[DFT (r2SCAN)] antifluorite lithium oxide: cell volume = 95.61 Å³, number of atoms in the cell = 12, volume per atom = 7.968 Å³
[GFN1-xTB (tight binding)] indium gallium nitride In2Ga3N5 in I-4m2, #119: unit cell volume = 288.8 Å³, number of formula units Z = 2, volume per atom = 14.44 Å³
[DFT-PBE] cesium yttrium telluride CsY3Te4 in R-3m, #166: volume of the unit cell (hexagonal axes, 24 atoms) = 834.7 Å³, volume per atom = 34.78 Å³
[DFT (r2SCAN)] vanadium selenide V9Se8 in P1, #1: volume of the conventional unit cell (Z = 1) = 320.6 Å³
[PET-MAD-S 1.6 (machine-learned potential)] Hf2CN in P4/mmm, #123: unit-cell volume = 48.22 Å³, number of atoms in the cell = 4
[DFT (r2SCAN)] cesium rubidium rhenium oxide CsRb2ReO4 in I-42m, #121: cell volume V (Z = 2) = 349.9 Å³, volume per atom = 21.87 Å³
[MACE-MPA-0 (machine-learned potential)] magnesium scandium hafnium oxide MgSc2HfO6 in P-3m1, #164 (remark: doubtful: it relaxed to a cell whose proportions differ from the given one's by over 8%): unit-cell volume (Z = 1) = 126.0 Å³
[DFT-PBEsol] strontium scandium titanium oxide SrSc2TiO6 in R32, #155: unit cell volume (hexagonal axes, 30 atoms) = 370.5 Å³, volume per atom = 12.35 Å³
[DFT (r2SCAN)] MoGeSi in P4/nmm, #129: cell volume = 85.26 Å³, number of formula units Z = 2
[PET-OMat-S (machine-learned potential)] Ba-La-Cu compound Ba3LaCu4 in P4/mmm, #123: cell volume V = 233.4 Å³, number of atoms in the cell = 8
[DFT (r2SCAN)] aluminum vanadium oxide Al2V4O9 in P-3c1, #165: conventional cell volume = 284.1 Å³, number of atoms in the cell = 30, volume per atom = 9.470 Å³
[DFT-PBEsol] YMo5 in P4/mmm: unit-cell volume (6 atoms) = 101.6 Å³, volume per atom = 16.94 Å³